Computed values

cubic Y₃GaN (yttrium gallium nitride) (space group Pm3̄m) by r²SCAN → median phonon energy weighted by contribution to the resistivity at 77 K 16 meV
TiB (space group Pnma) by r²SCAN → median phonon energy weighted by contribution to the resistivity at 77 K 31 meV
orthorhombic Ca-Rh-In compound CaRhIn₄ (space group Pmma) by r²SCAN → median phonon energy weighted by contribution to the resistivity at 77 K 10 meV
Mg₂Ni₃Si Laves phase by r²SCAN → median phonon energy weighted by contribution to the resistivity at 77 K 20 meV